Simulation summary

We ran r2SCAN on Zn₂GeSiAs₄ in I4̄2m, tetragonal and found that its unit cell volume is 351.4 Å³ and its number of formula units Z is 2. When Al<sub>3</sub>C<sub>2</sub>F in #115 is calculated with PBE, the unit cell volume (6 atoms) is 65.67 Å³. When CaTe<sub>3</sub> in #63 is calculated with r²SCAN+rVV10, the unit cell volume is 501.0 Å³ and the number of formula units Z is 4. We ran r2SCAN on Ag<sub>9</sub>Cu in #12 and found that its unit cell volume (Z = 2) is 334.8 Å³. We ran PBE on ScTaCo2Sb2 in I-42d and found that its unit cell volume (24 atoms) is 433.9 Å³. When CIn<sub>2</sub>OTi<sub>6</sub> in #225 is calculated with r2SCAN, the unit cell volume (40 atoms) is 601.2 Å³ and the volume per atom is 15.03 Å³. When FeGa2Te4 in P-42m is calculated with PET-OMat-S (machine-learned potential) (remark: not the ground state), the unit cell volume (Z = 1) is 217.9 Å³ and the volume per atom is 31.14 Å³. We ran AM05 on FeSi-type manganese monosilicide and found that its unit cell volume (Z = 4) is 88.88 Å³. When In2GaAlP4 in Pc is calculated with r2SCAN, the unit cell volume is 366.2 Å³ and the number of atoms in the cell is 16. We ran LDA on ordered PbSbO<sub>2</sub>Br<sub>0.5</sub>Cl<sub>0.5</sub> in #38 and found that its unit cell volume is 365.9 Å³, its number of atoms in the cell is 20 and its volume per atom is 18.29 Å³. When CsO<sub>6</sub>SbTi<sub>2</sub> in #11 is calculated with r2SCAN, the unit cell volume is 381.6 Å³ and the number of formula units Z is 2. When L11 CoPt in #166 is calculated with PBE, the unit cell volume (hexagonal axes, Z = 3) is 81.63 Å³. When rock-salt cesium fluoride in #225 is calculated with rVV10, the unit cell volume (8 atoms) is 214.8 Å³ and the volume per atom is 26.85 Å³. We ran SCAN on Au<sub>2</sub>Pd<sub>3</sub>Sr in #191 and found that its unit cell volume is 117.2 Å³ and its number of atoms in the cell is 6. When BeMgO<sub>4</sub>Zn<sub>2</sub> in #121 is calculated with SevenNet-l3i5 (machine-learned potential), the unit cell volume is 172.1 Å³ and the number of atoms in the cell is 16. When potassium fluoride (KF) in #225 is calculated with BLYP, the unit cell volume is 162.8 Å³ and the number of formula units Z is 4.